DFT results

r2SCAN run on ScNbRh6 in P-6m2 finished: energy above the hull (EAH) = 30 meV atom⁻¹, cohesive energy (E_coh) = 5.98 eV per atom, density of states at the Fermi energy = 0.65 per eV per atom, Sommerfeld parameter γ from the bare DOS at EF = 12.32 mJ/(mol K²), D_calc = 10.7 g/cm3
r2SCAN run on Y2ZrSi2 in P4/mbm, tetragonal finished: energy above the hull (EAH) = 83 meV atom⁻¹, cohesive energy (E_coh) = 5.43 eV per atom, density of states at the Fermi energy = 0.49 per eV per atom, Sommerfeld parameter γ from the bare DOS at EF = 5.75 mJ/(mol K²), D_calc = 4.83 g/cm3
r2SCAN run on La4IrGe in P21/m, monoclinic finished: energy above the hull (EAH) = 83 meV atom⁻¹, cohesive energy (E_coh) = 5.12 eV per atom, density of states at the Fermi energy = 0.86 per eV per atom, Sommerfeld parameter γ from the bare DOS at EF = 12.18 mJ/(mol K²), D_calc = 7.36 g/cm3, SOC-corrected formation energy = -0.664 eV per atom
r2SCAN run on Ti2CrIn in P4/mmm, tetragonal finished: energy above the hull (EAH) = 35 meV atom⁻¹, cohesive energy (E_coh) = 3.95 eV per atom, density of states at the Fermi energy = 0.34 per eV per atom, Sommerfeld parameter γ from the bare DOS at EF = 3.24 mJ/(mol K²), D_calc = 6.61 g/cm3
r2SCAN run on Li8PuO6 in R-3, rhombohedral finished: Cv(50 K) = 24 J/(mol K), Cv(100 K) = 86 J/(mol K), Cv(200 K) = 210 J/(mol K), Cv(298 K) = 279 J/(mol K), Cv(600 K) = 345 J/(mol K), Cv(1000 K) = 363 J/(mol K)
PBEsol+DMFT run on GdFe2 in Fd-3m (remark: not the ground state) finished: Sommerfeld coefficient γ = 45.12 mJ/(mol K²)
PBEsol+DMFT run on Mo3S2Se4 in P-3m1, trigonal finished: Sommerfeld coefficient γ = 8.307 mJ/(mol K²)
r2SCAN+rVV10 run on YAg3Cl7 in Cm, monoclinic finished: energy above the hull (EAH) = 66 meV atom⁻¹, cohesive energy (E_coh) = 3.43 eV per atom, density of states at the Fermi energy = 0.42 per eV per atom, Sommerfeld parameter γ from the bare DOS at EF = 10.8 mJ/(mol K²), D_calc = 3.96 g/cm3
r2SCAN run on Sc5TaN6 in C2/m, monoclinic finished: energy above the hull (EAH) = 0.0 meV atom⁻¹, cohesive energy (E_coh) = 6.81 eV per atom, density of states at the Fermi energy = 0.19 per eV per atom, Sommerfeld parameter γ from the bare DOS at EF = 5.5 mJ/(mol K²), D_calc = 6.10 g/cm3, SOC-corrected formation energy = -2.076 eV per atom
r2SCAN run on amorphous Co42Fe39B10P9 (remark: a learned potential made the glass) finished: phonon entropy Sph (T = 300 K) = 3.22 k_B per atom, energy of zero-point motion = 44.0 meV atom⁻¹
r2SCAN run on GaZrTe in P4/nmm, tetragonal finished: energy above the hull (EAH) = 85 meV atom⁻¹, cohesive energy (E_coh) = 4.37 eV per atom, density of states at the Fermi energy = 0.42 per eV per atom, Sommerfeld parameter γ from the bare DOS at EF = 2.97 mJ/(mol K²), D_calc = 7.26 g/cm3, SOC-corrected formation energy = -0.765 eV per atom
r2SCAN+DMFT at 600 K with a fixed double counting run on FeTiN in P4/nmm, tetragonal, double counting: fixed, bands: r2scan, kelvin: 600 finished: share of the density of states projected onto magnetic ions at the poorer gap edge in dynamical mean-field theory (0 if there is no gap or a wide band sets it) = 0.00 %, electronic heat capacity coefficient by DMFT = 61.2 mJ/(mol K²)